Calculated properties

SnAgNa₂ [P6₃/mmc, No. 194] was studied in PBE+D3(BJ), where its unit-cell volume equals 202.2 Å³ and its number of atoms in the cell equals 8. Within r2SCAN, CoZrGe [P6̄2m, No. 189] is found to have a unit cell volume of 140.8 Å³, a number of atoms in the cell of 9 and a volume per atom of 15.65 Å³. cubic PbBaO₃ [Pm3̄m, No. 221] was studied in vdW-DF-C09, where its cell volume (Z = 1) equals 80.17 Å³ and its volume per atom equals 16.03 Å³. Within optB88-vdW, Au [Fm-3m] is found to have a unit cell volume of 71.99 Å³, a number of atoms in the cell of 4 and a volume per atom of 18.00 Å³. BiSbO4 [Cmmm] was studied in rev-vdW-DF2, where its unit cell volume equals 175.1 Å³ and its number of atoms in the cell equals 12. Within r2SCAN, MgRb₂H₄ [Pnma, No. 62] is found to have a unit cell volume of 572.6 Å³, a number of atoms in the cell of 28 and a volume per atom of 20.45 Å³. CdTa₂ [I4/mmm, No. 139] was studied in HSE06, where its cell volume V equals 113.8 Å³ and its number of atoms in the cell equals 6. Within r2SCAN, AgTa3V2O13 [R-3c] is found to have a unit cell volume (hexagonal axes) of 1411 Å³, a number of formula units Z of 6 and a volume per atom of 12.38 Å³.